magnesium nickel iridium oxide (MgNi2IrO6) in R3 | r2SCAN+U | elastic constant (C15): -5.2 GPa
titanium tin oxide (Ti3Sn2O10) in P4_2/mnm | r2SCAN+rVV10 | formation energy: -2.77 eV per atom
Ba3Ag3Zn in C2/m | r2SCAN | resistivity times mean free path along worst axis: 43.7 ×10⁻¹⁶ Ω m²
Sr3Ce2ZrP6 in C2/m | r2SCAN+rVV10 | energy above hull: 6 meV/atom | cohesive energy: 4.96 eV/atom | density: 4.50 g/cm³